MgSiAsP (Cc), Mg monovacancy / r²SCAN with HSE06 band edges (remark: further charges may be stable) / E(-/2-) - E_VBM 0.99 eV / E_CBM - E(-/2-) 0.87 eV
beta-Ga2O3, Ti–O complex (Ti(Ga)–O(i)) / PBE0 / E(2+/+) - E_VBM 1.09 eV / E(+/-) - E_VBM 2.83 eV
BaAl4O7 (Pmn2_1), substitutional Tm on the Ba site / r²SCAN with HSE06 band edges (remark: further charges may be stable; 4f levels left out) / E(+/0) - E_VBM 5.16 eV / E_CBM - E(+/0) 0.90 eV
ordered CdSe0.2S0.8 (R3m), H interstitial defect / DD-RSH-CAM / E(+/0) - E_VBM 2.20 eV / E_CBM - E(+/0) 0.02 eV / E(0/-) - E_VBM 2.22 eV / E_CBM - E(0/-) 0.00 eV
ZrS3 (Cmcm), substitutional As on the S site, site 8g at 0.2 0.91 0.25 / DD-RSH-CAM / E(3+/2+) - E_VBM 0.41 eV / E_CBM - E(3+/2+) 1.70 eV / E(2+/+) - E_VBM 0.52 eV / E_CBM - E(2+/+) 1.58 eV / E(+/0) - E_VBM 0.98 eV / E_CBM - E(+/0) 1.12 eV
Mg2ZnO3 (Cmc2_1), H interstitial defect / DD-RSH-CAM / E(+/-) - E_VBM 5.39 eV / E_CBM - E(+/-) 0.90 eV
ferroelectric orthorhombic HfO2, Al–Sr complex (Al(Hf)–Sr(Hf)) / PBE0 (remark: the host may rearrange around Al_Hf–Sr_Hf(-1)) / E(-/3-) - E_VBM 2.26 eV
SrMg2Sb2 (P-3m1), substitutional La on the Sr site / r²SCAN+rVV10 with HSE06 band edges / E(+/0) - E_VBM 1.48 eV / E_CBM - E(+/0) 0.02 eV
amorphous Sr0.2Ti0.2O0.6, substitutional H on the O site, mean over sites / HSE06 (remark: this method failed its lab check; a learned potential made the glass; the carrier often lies away from the defect) / E(0/-) - E_VBM 4.09 eV / E_CBM - E(0/-) 0.72 eV / E(+/-) - E_VBM 4.00 eV / E_CBM - E(+/-) 0.80 eV
wurtzite GaN, Al–F complex (Al(Ga)–F(i)) / r2SCAN (remark: Al_Ga–F_i can rearrange into a lower defect) / E(+/-) - E_VBM 0.09 eV
rock-salt CaS (Fm-3m), H interstitial defect / HSE06 / E(+/-) - E_VBM 2.28 eV / E_CBM - E(+/-) 1.14 eV
In2Ti2O7 (C2/m), H interstitial defect / r²SCAN with HSE06 band edges / E(+/0) - E_VBM 3.97 eV / E_CBM - E(+/0) 0.90 eV
SrCu2GeSe4 (Ama2), substitutional Sb on the Ge site / r²SCAN with HSE06 band edges / E(+/0) - E_VBM 0.74 eV / E_CBM - E(+/0) 0.96 eV / E(0/-) - E_VBM 1.15 eV / E_CBM - E(0/-) 0.55 eV
alpha-Al2O3 (R-3c), O–O complex (O(i)–O(i)) / r2SCAN (remark: O_i–O_i(-4) may not be converged) / E(2-/4-) - E_VBM 3.77 eV
cubic AlN (F-43m), Al self-interstitial / r²SCAN with HSE06 band edges (remark: further charges may be stable) / E(3+/2+) - E_VBM 3.66 eV / E_CBM - E(3+/2+) 0.89 eV / E(2+/+) - E_VBM 4.19 eV / E_CBM - E(2+/+) 0.37 eV / E(+/0) - E_VBM 4.47 eV / E_CBM - E(+/0) 0.08 eV
BaMg(CO3)2 (R-3c), K on Ba's site / r²SCAN with HSE06 band edges (remark: further charges may be stable) / E(0/-) - E_VBM 1.49 eV / E_CBM - E(0/-) 4.79 eV
Ba2TiS4 (P21/m), Nb on Ti's site / DD-RSH-CAM (remark: further charges may be stable) / E(+/0) - E_VBM 2.76 eV / E_CBM - E(+/0) 1.25 eV
half-Heusler ZrNiSn (F-43m), Zr vacancy / r²SCAN with HSE06 band edges (remark: further charges may be stable) / E(0/-) - E_VBM 0.15 eV / E_CBM - E(0/-) 0.43 eV / E(-/2-) - E_VBM 0.53 eV / E_CBM - E(-/2-) 0.05 eV
1:2 ordered perovskite Ba3MgNb2O9, substitutional Co on the Mg site / HSE06 / E(3+/2+) - E_VBM 0.42 eV / E_CBM - E(3+/2+) 3.85 eV / E(2+/+) - E_VBM 0.58 eV / E_CBM - E(2+/+) 3.70 eV / E(+/0) - E_VBM 1.48 eV / E_CBM - E(+/0) 2.80 eV
amorphous Y2O3, interstitial Ni, mean over sites / r2SCAN (remark: the same calculation in HSE06 failed its lab check; a learned potential made the glass) / E(3+/2+) - E_VBM 0.41 eV / E(2+/+) - E_VBM 1.77 eV / E(+/0) - E_VBM 2.58 eV
Ba3Lu4O9 (R3), O monovacancy, site 9b at 0.0 0.54 0.58 / r²SCAN with HSE06 band edges (remark: further charges may be stable) / E(2+/+) - E_VBM 3.13 eV / E_CBM - E(2+/+) 1.87 eV / E(+/0) - E_VBM 3.92 eV / E_CBM - E(+/0) 1.08 eV
monoclinic ZrO2, Al–Si complex (Al(Zr)–Si(Zr)) / HSE06 (remark: the host may rearrange around Al_Zr–Si_Zr(+1); the host may rearrange around Al_Zr–Si_Zr(+2)) / E(2+/+) - E_VBM 0.40 eV / E_CBM - E(2+/+) 4.81 eV
Cd3ZnTe4 (P-43m), In on Cd's site / DD-RSH-CAM (remark: further charges may be stable) / E(+/-) - E_VBM 2.10 eV / E_CBM - E(+/-) 0.02 eV
Y3CuGeS7 (P6_3), substitutional N on the S site, site 2b at 1/3 2/3 0.79 / r²SCAN with HSE06 band edges (remark: further charges may be stable) / E(0/-) - E_VBM 0.75 eV / E_CBM - E(0/-) 2.11 eV